Crystal  Symmetry  System  Method  Remark  Electronic specific heat coefficient [mJ/(mol K²)]  measured
HfTaNb2C2 (hafnium tantalum niobium carbide)  P3m1  keeping the TiTaNb2C2 lattice  PBEsol+DMFT  -  8.802  -
Hf3Zr3CoSb2  P-62m  -  PBEsol+DMFT  -  17.379  -
Ni6TaSb (nickel tantalum antimonide)  Cmmm  -  PBEsol+DMFT  -  12.336  -
NiSiP2  R3m  -  PBEsol+DMFT  -  4.292  -
Ta2Ti2CN  P-3m1  -  PBEsol+DMFT  -  12.744  -
TiCuAgF8 (titanium copper silver fluoride)  P3m1  pressure: 16 GPa  PBEsol+DMFT  -  29.69  -
TiSi  Cmmm  (100) surface, 5.4 Å film  PBEsol+DMFT  -  5.056  -
Ir7Mn2 intermetallic  P-31m  -  PBEsol+DMFT  not the ground state  60.669  -
Rh6CoCuGa8 intermetallic  I4/mmm  -  PBEsol+DMFT  -  28.24  -
VAg intermetallic  P4/nmm  pressure: 16 GPa  PBEsol+DMFT  -  6.812  -
CoCu2 intermetallic  P2/m  (001) surface, slab thickness = 6.2 Å  PBEsol+DMFT  -  60.78  -
KRuO3 (potassium ruthenium oxide)  Pm-3m  -  PBEsol+DMFT  -  14.040  -
Hf2NiGa intermetallic  P4/mmm  -  PBEsol+DMFT  -  8.936  -
SiPd2  I4/mmm  -  PBEsol+DMFT  -  2.070  SiPd2 (P-62m): Sommerfeld coefficient = 1.659 mJ/(mol K²) (low-temperature specific heat)
Ti3RhCo2 intermetallic  P4/mmm  -  PBEsol+DMFT  -  23.334  -
ZrFe6Ge6 (zirconium iron germanide)  P6/mmm  -  PBEsol+DMFT  not the ground state  176.0  -
WMo2O8  P-3m1  +3% biaxial strain in the (001) plane, other dimensions held  PBEsol+DMFT  -  11.47  -
TaNbAs2P2  Cm  -  PBEsol+DMFT  -  0.642  -
VPd6Au2 intermetallic  C2/m  +3% shear deformation between [001] and [010]  PBEsol+DMFT  -  43.398  -
TaPd2P2 (tantalum palladium phosphide)  P-3m1  keeping the ZrPd2P2 lattice  PBEsol+DMFT  -  5.520  -
NbB  Pnma  -  PBEsol+DMFT  -  1.100  NbB (Cmcm): Sommerfeld coefficient = 1.55 mJ/(mol K²)
Au3Rh intermetallic  Pm-3m  -  PBEsol+DMFT  -  9.512  -
MgZr2Rh intermetallic  P4mm  -  PBEsol+DMFT  -  4.200  -
FeIrN4 (iron iridium nitride)  P2_12_12  -  PBEsol+DMFT  -  13.116  -
CoRu7 intermetallic  Fm-3m  -  PBEsol+DMFT  -  24.272  -
2H-NbTe2  -  -  PBEsol+DMFT  -  10.437  NbTe2 (C2/m): Sommerfeld coefficient = 3 mJ/(mol K²)
TaMoCo4Al2 intermetallic  P4/mmm  under biaxial strain of +1.5% in the (001) plane, other dimensions fixed  PBEsol+DMFT  -  65.344  -
NbAgCoNi3 intermetallic  R3m  -  PBEsol+DMFT  -  16.794  -
GdYCuO4  Cmcm  -  PBEsol+DMFT  -  3.738  -
PdCo2PtIn2  P3m1  -  PBEsol+DMFT  doubtful: the cells may differ in a second way, such as a distortion that only some of them made, so their differences needn't come from the stated change  67.56  -
LiNbFeSn intermetallic  F-43m  (110) surface, slab thickness = 8.6 Å  PBEsol+DMFT  -  22.376  -
Hf4RhAg intermetallic  P4/mmm  -  PBEsol+DMFT  -  8.358  -